compound & space group & method & remark & total magnetic moment [μB per formula unit] \\
\hline
MnRh6Ir & P4/mmm & r²SCAN & - & 0.00 \\
USn & P6$_{3}$/mmc, #194 & LDA & another spin order may be lower & 2.43 \\
GdNbO4 & I41/amd & PBEsol+SOC & other calculations of this phase find no net moment & 6.95 \\
Y$_{3}$NpSb$_{4}$ & Pm$\bar{3}$m, #221 & LDA & another spin order may be lower & 3.94 \\